First-principles data

DFT (r2SCAN) run on monoclinic Mg₃(BO₃)(OH)₂F (Pm) finished: bulk modulus = 116 GPa
MACE-MPA-0 (machine-learned potential) run on trigonal Mo₂Nb₂CN (P3m1) finished: bulk modulus = 272 GPa
DFT (PBEsol) run on orthorhombic YNiAg (Cmcm) finished: bulk modulus = 102 GPa
DFT (r2SCAN) run on tetragonal HfCuGeAs (P4/nmm) finished: bulk modulus = 130 GPa
DFT (PBEsol) run on Hf3VC4 (Pmmm) finished: bulk modulus = 258 GPa
DFT (r2SCAN) run on TiCr3Ge2C2 (P3m1) finished: bulk modulus = 104 GPa
r²SCAN+U run on orthorhombic CaZnFe₂Ti₄O₁₂ (Immm) finished: bulk modulus = 218 GPa
DFT (r2SCAN) run on Hf3NiCu2Al3 (P-62m) finished: bulk modulus = 148 GPa
DFT (r2SCAN) run on tetragonal Zr₅Rh₄Cu (P4/mmm) finished: bulk modulus = 164 GPa
r²SCAN+rVV10 run on monoclinic Cs₃Ag₃Ta₂S₈ (C2) finished: bulk modulus = 17 GPa
DFT (PBEsol) run on monoclinic KBaBO₃ (C2/m) finished: bulk modulus = 66 GPa
hybrid DFT (HSE06) run on hexagonal VPtGa (P6₃/mmc) (remark: not the ground state; doubtful) finished: bulk modulus = 197 GPa
r²SCAN+rVV10 run on monoclinic Ba₂LaNbO₆ (C2/m) finished: bulk modulus = 133 GPa
PET-OMat-S (machine-learned potential) run on cubic InCu₄Sn (F-43m) finished: bulk modulus = 89 GPa
DFT (r2SCAN) run on orthorhombic YRhGe₂ (Immm) finished: bulk modulus = 122 GPa
DFT (r2SCAN) run on Ba2Zn3In4Al (P-4m2) finished: bulk modulus = 48 GPa